DFT results

crystal  symmetry  theory  stabilisation energy of the self-trapped hole relative to the delocalised hole [eV]  depth of the in-gap state of the self-trapped hole [eV]
MgZn<sub>3</sub>N<sub>4</sub>H<sub>8</sub>F<sub>4</sub>  #1  r²SCAN  1.26  3.79